[r2SCAN+rVV10 shifted to the HSE06 gap] GaSb5Sn4 (R3m): calculated onset energy in excess of the band gap Eg = 0.64 eV, photon energy at which the direct absorption coefficient reaches 10 μm⁻¹ = 1.50 eV, α_direct at λ = 589 nm = 24 per μm, ideal PCE at 0.5 μm absorber thickness (direct transitions only) = 9.0 %
[r2SCAN+U+rVV10 shifted to the HSE06 gap] Cl6HgSbV (P312): calculated onset energy in excess of the band gap Eg = 0.04 eV, photon energy at which the direct absorption coefficient reaches 10 μm⁻¹ = 1.69 eV, α_direct at λ = 589 nm = 0.73 per μm, ideal PCE at 0.5 μm absorber thickness (direct transitions only) = 25.5 %